1. Sc5Mg2Pd2Ag (space group P4/mbm): DFT (r2SCAN) magnitude of e²qQ/h at the Pd site 155 MHz, highest Pd NQR frequency 42.2 MHz, principal EFG component Vzz at the Ag site 1.41 ×10²¹ V/m², electric field gradient asymmetry η at the silver nucleus 0.00
2. Ca2CrHfO6 (space group P21/c): r2SCAN+U magnitude of e²qQ/h at the Cr site 32.0 MHz, highest Cr NQR frequency 16.0 MHz, principal EFG component Vzz at the Hf site -10.9 ×10²¹ V/m², electric field gradient asymmetry η at the hafnium nucleus 0.61, magnitude of e²qQ/h at the Hf site 888 MHz, highest Hf NQR frequency 183 MHz
3. SrMgBe2F8 (space group C2/m): DFT (r2SCAN) magnitude of e²qQ/h at the Mg site 8.24 MHz, highest Mg NQR frequency 2.41 MHz, principal EFG component Vzz at the Be site -0.176 ×10²¹ V/m², electric field gradient asymmetry η at the beryllium nucleus 0.03, magnitude of e²qQ/h at the Be site 0.225 MHz, highest Be NQR frequency 0.112 MHz
4. chalcopyrite CdSnSb2: r2SCAN+rVV10 magnitude of e²qQ/h at the Sb site 324 MHz, highest Sb NQR frequency 90.3 MHz
5. LuCrO4Cl (space group C2/m): DFT (r2SCAN) magnitude of e²qQ/h at the Cr site 12.5 MHz, highest Cr NQR frequency 6.49 MHz, principal EFG component Vzz at the Cl site 5.15 ×10²¹ V/m², electric field gradient asymmetry η at the chlorine nucleus 0.43, magnitude of e²qQ/h at the Cl site 10.2 MHz, highest Cl NQR frequency 5.24 MHz
6. Ca2MgNi2 (space group C2/c): DFT (r2SCAN) magnitude of e²qQ/h at the Mg site 6.81 MHz, highest Mg NQR frequency 1.94 MHz, principal EFG component Vzz at the Ni site 0.82 ×10²¹ V/m², electric field gradient asymmetry η at the nickel nucleus 0.34, magnitude of e²qQ/h at the Ni site 3.23 MHz, highest Ni NQR frequency 1.64 MHz
7. LaNi2Ge2 (space group I4/mmm): DFT (r2SCAN) magnitude of e²qQ/h at the Ni site 2.38 MHz, highest Ni NQR frequency 1.19 MHz, principal EFG component Vzz at the Ge site 9.62 ×10²¹ V/m², electric field gradient asymmetry η at the germanium nucleus 0.00, magnitude of e²qQ/h at the Ge site 45.6 MHz, highest Ge NQR frequency 7.60 MHz
8. ScRuAl2 (space group P21/m): DFT (r2SCAN) magnitude of e²qQ/h at the Ru site 64.3 MHz, highest Ru NQR frequency 18.8 MHz, principal EFG component Vzz at the Al site -1.74 ×10²¹ V/m², electric field gradient asymmetry η at the aluminum nucleus 0.92, magnitude of e²qQ/h at the Al site 6.16 MHz, highest Al NQR frequency 1.65 MHz
9. KMnCl3 (space group Pnma): r2SCAN+U magnitude of e²qQ/h at the Mn site 1.93 MHz, highest Mn NQR frequency 0.548 MHz
10. schafarzikite-type NiSb2O4: r2SCAN+U magnitude of e²qQ/h at the Sb site 503 MHz, highest Sb NQR frequency 150 MHz
11. Ta2CoAs (space group Amm2): DFT (r2SCAN) magnitude of e²qQ/h at the As site 33.4 MHz, highest As NQR frequency 17.9 MHz
12. ScPdSn (space group P-62m): DFT (r2SCAN) magnitude of e²qQ/h at the Pd site 38.3 MHz, highest Pd NQR frequency 11.5 MHz
13. KCuMnCl6 (space group C2): r2SCAN+U+rVV10 magnitude of e²qQ/h at the Cu site 81.6 MHz, highest Cu NQR frequency 40.8 MHz, principal EFG component Vzz at the Mn site -1.88 ×10²¹ V/m², electric field gradient asymmetry η at the manganese nucleus 0.24, magnitude of e²qQ/h at the Mn site 15.0 MHz, highest Mn NQR frequency 4.45 MHz
14. Cs2MoSCl5 (space group I4mm): r2SCAN+U+rVV10 magnitude of e²qQ/h at the Mo site 0.652 MHz, highest Mo NQR frequency 0.196 MHz, principal EFG component Vzz at the S site -9.43 ×10²¹ V/m², electric field gradient asymmetry η at the sulfur nucleus 0.01, magnitude of e²qQ/h at the S site 15.8 MHz, highest S NQR frequency 7.91 MHz
15. MoZnSn4 (space group I4/mcm): DFT (r2SCAN) magnitude of e²qQ/h at the Zn site 27.3 MHz, highest Zn NQR frequency 8.18 MHz, principal EFG component Vzz at the Sn site -18.1 ×10²¹ V/m², electric field gradient asymmetry η at the tin nucleus 0.80
16. GeAsTe3 (space group P21/m): r2SCAN+rVV10 magnitude of e²qQ/h at the As site 24.3 MHz, highest As NQR frequency 12.6 MHz
17. GdFeON (space group Pca21): DFT (r2SCAN) magnitude of e²qQ/h at the N site 0.460 MHz, highest N NQR frequency 0.403 MHz
18. Ca2Au7Zn2 (space group C2/m): DFT (r2SCAN) magnitude of e²qQ/h at the Zn site 22.9 MHz, highest Zn NQR frequency 6.86 MHz
19. AlSb2S4Cl (space group C2/m): r2SCAN+rVV10 magnitude of e²qQ/h at the Cl site 14.2 MHz, highest Cl NQR frequency 8.06 MHz
20. Ba2MgAu4Al3 (space group P-4m2): DFT (r2SCAN) magnitude of e²qQ/h at the Mg site 8.74 MHz, highest Mg NQR frequency 2.62 MHz
21. BaScNi4P4 (space group P4/mmm): DFT (r2SCAN) magnitude of e²qQ/h at the Sc site 4.72 MHz, highest Sc NQR frequency 1.01 MHz, principal EFG component Vzz at the Ni site -1.25 ×10²¹ V/m², electric field gradient asymmetry η at the nickel nucleus 0.78, magnitude of e²qQ/h at the Ni site 4.91 MHz, highest Ni NQR frequency 2.70 MHz
22. LaCu4As3 (space group P4/mmm): DFT (r2SCAN) magnitude of e²qQ/h at the Cu site 7.69 MHz, highest Cu NQR frequency 3.95 MHz
23. HfNb2Al (space group P21/m): DFT (r2SCAN) magnitude of e²qQ/h at the Al site 7.73 MHz, highest Al NQR frequency 2.31 MHz
24. K2Sc2SnO6 (space group C2/m): DFT (r2SCAN) magnitude of e²qQ/h at the Sc site 18.9 MHz, highest Sc NQR frequency 4.04 MHz, principal EFG component Vzz at the Sn site 6.76 ×10²¹ V/m², electric field gradient asymmetry η at the tin nucleus 0.36